r²SCAN predicts that orthorhombic Na$_2$W$_2$O$_7$ (disodium ditungstate) (Ima2, #46) has a hydrostatic piezoelectric coefficient d$_h$ of 8.6 pC/N, a lowest eigenvalue of the piezoelectric strain tensor d$_{3jk}$ (field along polar axis 3) of -11.7 pC/N, a maximum shear piezoelectric coefficient of 95.8 pC/N and a maximum thickness-shear electromechanical coupling coefficient k² of 52.3 %.

SevenNet-0 (machine-learned potential) gives Ru substituting for Cu in CuAlTe2 (I-42d) (1 in 8) a substitution energy E$_{sub}$ of 1.29 eV.

PBEsol+DMFT gives orthorhombic FeNi$_4$Pt (Amm2, #38) a largest persistent d-electron local moment in the paramagnet of 2.580 Bohr magnetons and a largest instantaneous d-shell moment m$_{inst}$ of 2.796 Bohr magnetons.

r2SCAN+rVV10 shifted to the HSE06 gap gives monoclinic TlHgPF$_6$ (Cm, #8) a photon energy at which the direct absorption coefficient reaches 1 μm⁻¹ of 3.95 eV, a calculated energy difference ΔE (absorption onset minus band gap) of 1.09 eV, a photon energy at which the direct absorption coefficient reaches 10 μm⁻¹ of 4.01 eV, an α at 589 nm (direct transitions only) of 0.00 per μm and a theoretical maximum power conversion efficiency of a 0.5 μm thick solar cell from direct absorption of 0.0 %.

r²SCAN gives orthorhombic Fe$_3$Zn (Cmmm, #65) a formation energy of 0.00 eV per atom.

r²SCAN predicts that tetragonal V$_5$SiC$_2$ (I4/mcm, #140) has a shear modulus μ of 184 GPa, an elastic modulus (E) of 445 GPa, a Poisson ratio of 0.21, a ρ of 6.01 g cm⁻³, a bulk modulus (K) of 255 GPa and a universal anisotropy index A^U of 0.02.

r2SCAN+rVV10 predicts that La8As3PS4 (R-3m) has an ε′(633 nm) of 5.2 and an imaginary relative permittivity (2nk) at 633 nm of 1.1.

r²SCAN predicts that CaPtCuSi2 (I-4m2) has a shear modulus μ of 53.9 GPa, an elastic modulus (E) of 140 GPa, a Poisson ratio of 0.30, a ρ of 7.04 g cm⁻³, a bulk modulus (K) of 118 GPa and a universal anisotropy index A^U of 0.38.

r2SCAN + SOC gives NiPd4Cu5 (P4/mmm) a spin part of the magnetisation of 0.07 T.

r2SCAN + SOC gives tetragonal LiCd$_2$GaS$_4$ (I$\bar{4}$2m, #121) a SO split-off energy of 0.067 eV, an energy separation of the spin-split valence bands of 0.00 meV and a conduction-band spin splitting of 0.00 meV.

r2SCAN+D3(BJ) gives orthorhombic ordered HfNBr$_{0.5}$I$_{0.5}$ (Pmm2, #25) an isotropic shear modulus μ (Hill approximation) of 31.77 GPa, a VRH Young's modulus of 77.04 GPa and an isotropic Poisson ratio (VRH) of 0.212.

r²SCAN gives rhombohedral Ba$_2$Au$_6$ZnGa (R$\bar{3}$m, #166) an imaginary part of the interband dielectric function at 0.5 eV of 50, an imaginary part of the interband dielectric function at 0.75 eV of 45, an imaginary part of the interband dielectric function at 1 eV of 34, an imaginary part of the interband dielectric function at 1.25 eV of 27, an imaginary part of the interband dielectric function at 1.5 eV of 19 and an imaginary part of the interband dielectric function at 2 eV of 13.

r²SCAN predicts that the (110) face of orthorhombic Ca$_3$Ni$_2$O$_7$ (Cmc2$_1$, #36) (terminated by O (out of CaO) over Ca (out of CaO) and O, from the bulk band edges) has a surface ionization energy of 5.80 eV.

Boltzmann equation in r2SCAN+rVV10 predicts that Mg3ZnPo4 (P-43m) (temperature: 300) has a mean κ$_{lat}$ at T = 300 K obtained by solving the phonon Boltzmann equation with r2SCAN force constants of 5.14 W/(m·K), a lowest directional κ$_L$ at 300 K (r2SCAN, phonon BTE) of 5.14 W/(m·K), a max-to-min anisotropy ratio of the phonon thermal conductivity at 300 K from r²SCAN BTE calculations of 1.00, a mean phonon Γ/ω (r2SCAN+vdW, 300 K) of 1.6 % and a r2SCAN BTE coherent share of κ$_{lat}$ at 300 K of 1.73 %.

evGW@r2SCAN gives monoclinic C$_2$I$_4$O$_2$Pt$_2$ (C2/c, #15) (at 2 GPa) a calculated lowest direct band-gap energy E$_{dir}$ of 3.374 eV.

r2SCAN+rVV10 predicts that a neutral Br-site vacancy (VBr) in trigonal Ca$_2$YAgAsBr$_5$ (P$\bar{3}$m1, #164) (Br-rich) has a formation enthalpy of 4.13 eV.